crystal; space group; system; theory; remark; 600 K Seebeck coefficient when doped to 1e+18 carriers per cubic centimeter [uV/K]; 600 K Seebeck coefficient when doped to 1e+19 carriers per cubic centimeter [uV/K]; 600 K Seebeck coefficient when doped to 1e+20 carriers per cubic centimeter [uV/K]; 600 K Seebeck coefficient when doped to 1e+21 carriers per cubic centimeter [uV/K]
SrCaTeSe; R3m; holes; r²SCAN with spin–orbit coupling; -; 514; 321; 159; 63
Ba3HfF10; Cmcm; electrons; r²SCAN with spin–orbit coupling; The electrons are so heavy that they may hop rather than move in bands, which the calculation assumes; -736; -538; -339; -138
Ba7Cl2F12; P-6, No. 174; free carriers (electrons); HSE06 with spin–orbit coupling; -; -526; -330; -149; -25
Dy2O3; P-3m1; holes; DFT-HSE06; -; 682; 485; 301; 170
cubic double perovskite Ba2ZnUO6; -; free carriers (electrons); r²SCAN with spin–orbit coupling; "The undoped crystal's own electrons and holes change the coefficient by 10 μV/K or more up to 10¹⁹ per cm³ at 900 K, and the second set's often at heavier doping and lower temperature too. Those values, of which some even have their sign reversed, hang on the gap, and on giving electrons and holes the same relaxation time. r2SCAN usually makes a gap too narrow. HSE06 gives these bands a gap of 3.27 eV; The electrons are so heavy that they may hop rather than move in bands, which the calculation assumes"; -817; -618; -420; -215
Ba4YSbO8; Cmmm, No. 65; hole carriers; r²SCAN with spin–orbit coupling; The holes are so heavy that they may hop rather than move in bands, which the calculation assumes; 760; 562; 363; 165
o-MgB12C2; -; hole carriers; HSE06 with spin–orbit coupling; -; 666; 469; 284; 149
Ag2SnSe3; Imm2, No. 44; hole carriers; r²SCAN with spin–orbit coupling; The undoped crystal's own electrons and holes change the coefficient by 10 μV/K or more up to 10²⁰ per cm³ at 300 K, up to 10²⁰ at 600 K and up to 10²⁰ at 900 K, and the second set's often at heavier doping and lower temperature too. Those values, of which some even have their sign reversed, hang on the overlap, and on giving electrons and holes the same relaxation time. r2SCAN can close a real gap; -18; -3; 96; 46